Calculated properties

Sr3In7Ga4 (space group C2/m) was studied in r²SCAN, where its Fermi-level density of states equals 0.34 per eV per atom. Ga₅Al intermetallic (space group I4/mcm, No. 140) was studied in r²SCAN, where its Fermi-level density of states equals 0.36 per eV per atom. Zr₂AgGa₃ intermetallic (space group Cm, No. 8) was studied in r²SCAN, where its Fermi-level density of states equals 0.34 per eV per atom. Within r²SCAN, Ni₅CuGa₄ intermetallic (space group P4/mmm, No. 123) is found to have a Fermi-level density of states of 0.43 per eV per atom. Sr2PtAg (space group Amm2) was studied in r²SCAN, where its Fermi-level density of states equals 0.41 per eV per atom. Within r²SCAN, YMg₁₁ intermetallic (space group I4₁/amd, No. 141) is found to have a Fermi-level density of states of 0.36 per eV per atom. ZrMnNi6 (space group P4/mmm) was studied in r²SCAN, where its Fermi-level density of states equals 0.54 per eV per atom. Within r2SCAN+rVV10, the potassium protactinium plutonium selenide K₃PaPu₂Se₆ (space group C2/m, No. 12) is found to have a Fermi-level density of states of 0.77 per eV per atom. Within r²SCAN, NbVAu (space group Cm) is found to have a Fermi-level density of states of 0.72 per eV per atom. Within r²SCAN, the barium iridium silicide BaIr₃Si₇ (space group R3̄c, No. 167) is found to have a Fermi-level density of states of 0.28 per eV per atom. Within r²SCAN, YSc2As (space group Cmcm) is found to have a Fermi-level density of states of 0.76 per eV per atom. Within r2SCAN+rVV10, the potassium barium silver telluride KBaAg₂Te₄ (space group I4mm, No. 107) is found to have a Fermi-level density of states of 0.24 per eV per atom.